Calculated properties

| compound | space group | functional | result |
|---|---|---|---|
| ZnIn3PTe3Se | P1 | DFT (PBEsol) | volume of the unit cell 267.9 Å³; number of atoms in the cell 9 |
| Ta2WSiC4 | P3m1 | DFT (PBEsol) | volume of the conventional unit cell (8 atoms) 101.6 Å³ |
| Ba6Zn2Ga | Immm | DFT (r2SCAN) | volume of the unit cell (Z = 4) 1565 Å³ |
| MgGeBi2 | P-3m1 | r²SCAN+rVV10 | volume of the unit cell (Z = 2) 260.3 Å³ |
| Hf2B3 | Cmcm | MS-PBEl | cell volume V (20 atoms) 220.5 Å³ |
| AgIr2Cu21 | P2/m | hybrid DFT (HSE06) | conventional cell volume (24 atoms) 298.7 Å³ |
| HfZrAg | P4/nmm | BLYP | volume of the unit cell 130.6 Å³; number of atoms in the cell 6; volume per atom 21.77 Å³ |
| W2Te3S | Cm | r²SCAN+rVV10 | cell volume (24 atoms) 580.1 Å³ |
| Ag2Se (silver(I) selenide) | P-3m1 | MACE-MPA-0 (machine-learned potential) | conventional cell volume 62.25 Å³; number of formula units Z 1 |
| SrPt3Sn2 | P6/mmm | HSEsol+SOC | cell volume V 122.5 Å³; number of atoms in the cell 6 |
| VP2 | C2/m | DFT (r2SCAN) | unit cell volume (Z = 4) 163.4 Å³; volume per atom 13.62 Å³ |
| AuRh7 | Fm-3m | GFN1-xTB (tight binding) | volume of the unit cell (32 atoms) 471.1 Å³; volume per atom 14.72 Å³ |
| CrMn2GaN | P4/mmm | DFT-LDA | unit cell volume (Z = 2) 102.3 Å³ |
| Mg6CdZnS8 | P4/mmm | hybrid DFT (HSE06) | volume of the conventional unit cell 284.7 Å³; number of formula units Z 1; volume per atom 17.80 Å³ |
| GeSnO3 | Amm2 | MACE-MPA-0 (machine-learned potential) | unit cell volume (Z = 2) 139.1 Å³ |
| iridarsenite (iridium diarsenide) | - | LAK | unit cell volume 219.0 Å³; number of formula units Z 4 |
| C4H10Br2AuN10 | P-1 | r²SCAN+D3(BJ) | unit-cell volume 309.7 Å³; number of atoms in the cell 27; volume per atom 11.47 Å³ |
| diamond cubic silicon | - | GFN1-xTB (tight binding) | cell volume V 175.9 Å³; number of atoms in the cell 8 |
| CdCoOS | P4/nmm | CHGNet 0.3.0 (machine-learned potential) | cell volume V 138.4 Å³; number of atoms in the cell 8; volume per atom 17.30 Å³ |
| CeRe4B4 | P42/n | DFT (r2SCAN) | cell volume 233.5 Å³; number of formula units Z 2 |
| θ-Al2Cu | I4/mcm | EAM (force field) | unit cell volume (12 atoms) 176.6 Å³ |
| Pb2BiTaO6 | Pmm2 | rev-vdW-DF2 | unit cell volume 169.6 Å³; number of atoms in the cell 10 |
| ScNbO4 (scandium niobate) | C2/c | DFT (r2SCAN) | cell volume V (Z = 4) 263.2 Å³ |
| MoSSe | Imm2 | PET-OMat-S+D3(BJ) (machine-learned potential) | cell volume V 445.8 Å³; number of formula units Z 8 |
| In7Sn4Bi | C2/m | DFT (r2SCAN) | unit cell volume (Z = 2) 660.5 Å³ |
| NbTe4I | P-1 | r²SCAN+D4 | cell volume V (12 atoms) 411.6 Å³ |
| Ba(ClO3)2·H2O | C2/c | DFT (r2SCAN) | volume of the conventional unit cell (Z = 4) 659.5 Å³ |
| CdIn2 | Fm-3m | DFT-LDA | unit-cell volume 304.3 Å³; number of atoms in the cell 12; volume per atom 25.36 Å³ |
| Ba2Mn3O5 | Immm | DFT (r2SCAN) | unit cell volume (Z = 2) 294.2 Å³ |
| ScPO3 | R3m | rSCAN | volume of the conventional unit cell (hexagonal axes, 15 atoms) 211.8 Å³; volume per atom 14.12 Å³ |
| Sc3Ge2N3O4 | I-4m2 | SevenNet-0 (machine-learned potential) | cell volume 259.3 Å³; number of formula units Z 2; volume per atom 10.80 Å³ |
| SnNbS2 | P63/mmc | DFT (r2SCAN) | unit cell volume 169.4 Å³; number of atoms in the cell 8; volume per atom 21.17 Å³ |